Simulation summary

At the DFT (r2SCAN) level, RhV2Nb (Ama2, No. 40) shows a resistivity times mean free path along worst axis of 15.0 ×10⁻¹⁶ Ω m².
At the DFT (r2SCAN) level, Ag2RhMg8 (C2/m, No. 12) shows a resistivity times mean free path along worst axis of 17.4 ×10⁻¹⁶ Ω m².
According to DFT (r2SCAN), Sc3Ni4Sn2Si2 (Immm) has a resistivity times mean free path along worst axis of 32.6 ×10⁻¹⁶ Ω m².
At the DFT (r2SCAN) level, Zn3CuPd2 (P-3m1, No. 164) shows a resistivity times mean free path along worst axis of 11.1 ×10⁻¹⁶ Ω m².
At the DFT (r2SCAN) level, ZnPtTi (P-62m, No. 189) shows a resistivity times mean free path along worst axis of 27.8 ×10⁻¹⁶ Ω m² and a spin polarisation of current of 14 %.
According to DFT (r2SCAN), W2Ir5Pt (Amm2) has a resistivity times mean free path along worst axis of 13.9 ×10⁻¹⁶ Ω m².
At the DFT (r2SCAN) level, SnRh8Sb2 (Immm, No. 71) shows a resistivity times mean free path along worst axis of 26.6 ×10⁻¹⁶ Ω m².
According to DFT (r2SCAN), GaCu2 (P-62m, No. 189) has a resistivity times mean free path along worst axis of 14.7 ×10⁻¹⁶ Ω m².
At the DFT (r2SCAN) level, CoSc2Si (Amm2, No. 38) shows a resistivity times mean free path along worst axis of 74.4 ×10⁻¹⁶ Ω m².
According to DFT (r2SCAN), CrVC (P21212, No. 18) has a resistivity times mean free path along worst axis of 29.6 ×10⁻¹⁶ Ω m².
At the DFT (r2SCAN) level, Ag3Cu (C2/m, No. 12) shows a resistivity times mean free path along worst axis of 9.51 ×10⁻¹⁶ Ω m².
At the DFT (r2SCAN) level, Al9Fe3Si (P63/mmc, No. 194) shows a resistivity times mean free path along worst axis of 27.4 ×10⁻¹⁶ Ω m².
At the DFT (r2SCAN) level, C54 titanium disilicide shows a resistivity times mean free path along worst axis of 13.8 ×10⁻¹⁶ Ω m².
At the DFT (r2SCAN) level, InZn2Ag7Sb2 (Cmmm, No. 65) shows a resistivity times mean free path along worst axis of 21.0 ×10⁻¹⁶ Ω m².
At the DFT (r2SCAN) level, Pt2Pd5Mn2 (P-1, No. 2) shows a resistivity times mean free path along worst axis of 17.7 ×10⁻¹⁶ Ω m².
At the DFT (r2SCAN) level, Al2RhY6 (P-62m, No. 189) shows a resistivity times mean free path along worst axis of 47.2 ×10⁻¹⁶ Ω m² and a spin polarisation of current of 17 %.
At the DFT (r2SCAN) level, CuRhTa (Ama2, No. 40) shows a resistivity times mean free path along worst axis of 30.8 ×10⁻¹⁶ Ω m².
At the DFT (r2SCAN) level, SnCu5Ni6 (Cmmm, No. 65) shows a resistivity times mean free path along worst axis of 9.75 ×10⁻¹⁶ Ω m² and a spin polarisation of current of 6 %.
At the DFT (r2SCAN) level, Ca2MnRh4Ge3 (P-4m2) shows a resistivity times mean free path along worst axis of 27.5 ×10⁻¹⁶ Ω m².
According to r2SCAN+rVV10, RuBr3F (P2/c, No. 13) has a resistivity times mean free path along worst axis of 266 ×10⁻¹⁶ Ω m².
At the r2SCAN+rVV10 level, SnLa3O (Cmmm, No. 65) shows a resistivity times mean free path along worst axis of 29.0 ×10⁻¹⁶ Ω m².
At the DFT (r2SCAN) level, PtZn2 (Cmcm) shows a resistivity times mean free path along worst axis of 15.4 ×10⁻¹⁶ Ω m².
At the DFT (r2SCAN) level, Y5SeS5 (C2/m, No. 12) shows a resistivity times mean free path along worst axis of 30.4 ×10⁻¹⁶ Ω m².
At the DFT (r2SCAN) level, GaZn2Ba (Amm2, No. 38) shows a resistivity times mean free path along worst axis of 27.7 ×10⁻¹⁶ Ω m².
At the DFT (r2SCAN) level, Al2IrCa (Cmcm, No. 63) shows a resistivity times mean free path along worst axis of 54.0 ×10⁻¹⁶ Ω m².
At the DFT (r2SCAN) level, GaSr6Si2 (Immm, No. 71) shows a resistivity times mean free path along worst axis of 111 ×10⁻¹⁶ Ω m² and a spin polarisation of current of -37 %.
According to DFT (r2SCAN), PtMn2Ge (P4/mmm, No. 123) has a resistivity times mean free path along worst axis of 18.7 ×10⁻¹⁶ Ω m².
At the DFT (r2SCAN) level, AgPt3Ni2 (P4/mmm, No. 123) shows a resistivity times mean free path along worst axis of 12.9 ×10⁻¹⁶ Ω m² and a spin polarisation of current of 41 %.
According to DFT (r2SCAN), Ru2MgBaGe2 (P4mm, No. 99) has a resistivity times mean free path along worst axis of 35.2 ×10⁻¹⁶ Ω m².
According to DFT (r2SCAN), MgZrZn6 (Amm2) has a resistivity times mean free path along worst axis of 18.9 ×10⁻¹⁶ Ω m².
At the DFT (r2SCAN) level, Co2RhSe6 (C2/m) shows a resistivity times mean free path along worst axis of 145 ×10⁻¹⁶ Ω m².
At the DFT (r2SCAN) level, Ga4Au4Ca3 (Immm, No. 71) shows a resistivity times mean free path along worst axis of 19.1 ×10⁻¹⁶ Ω m².